Calculated properties

- Zn$_3$(AsO$_4$)$_2$ in C2/c, #15: DFT (r2SCAN) formation energy -1.5 eV/atom
- Pt$_2$InSn$_2$ in P6$_3$/mmc, #194: DFT (r2SCAN) formation energy -0.6 eV/atom
- Hf$_4$NbC$_4$ in I4/m, #87: DFT (r2SCAN) formation energy -0.9 eV/atom
- VW$_2$Mo$_2$ in C2/m, #12: DFT (r2SCAN) formation energy -0.1 eV/atom
- Y$_{0.125}$Al$_{1.875}$O$_3$ in R$\bar{3}$c, #167, disordered solid solution: DFT (r2SCAN) formation energy -3.3 eV/atom
- K$_3$NdV$_2$O$_8$ in P2$_1$/m, #11: DFT (r2SCAN) formation energy -2.8 eV/atom
- CdInSbTe in Pmn2$_1$, #31: r2SCAN+rVV10 formation energy -0.3 eV/atom
- Sr3Cd2SnGe in Imm2: DFT-PBEsol formation energy -0.5 eV/atom
- Hf$_2$ON$_2$ in P1, #1: DFT (r2SCAN) formation energy -2.5 eV/atom
- K$_6$IrF$_{12}$ in R$\bar{3}$, #148: DFT (r2SCAN) formation energy -2.4 eV/atom
- Ca₆SeSTe₄ in No. 12: DFT-PBEsol formation energy -1.8 eV/atom
- Y$_4$BiP$_2$ in Cmcm, #63: r2SCAN+rVV10 formation energy -1.4 eV/atom